Within hybrid DFT (HSE06), rhombohedral NbRh3Ba4O12 (R-3m) is found to have a calculated electronic band gap of 1.02 eV.

monoclinic MgGeI4 (C2/m) was studied in r2SCAN+rVV10, where its calculated electronic band gap equals 2.52 eV.